Formula & System & Method & Metastable transition level above valence band (+3/+2) [eV] & Metastable transition level below conduction band (+3/+2) [eV] & Metastable transition level above valence band (+2/+1) [eV] & Metastable transition level below conduction band (+2/+1) [eV] & Metastable transition level above valence band (+1/0) [eV] & Metastable transition level below conduction band (+1/0) [eV] \\
\hline
monoclinic HfO₂ & defect pair of nitrogen incorporated on the oxygen sublattice and indium incorporated on the hafnium sublattice & HSE06 & 1.64 & 4.05 & 1.56 & 4.12 & 2.23 & 3.45 \\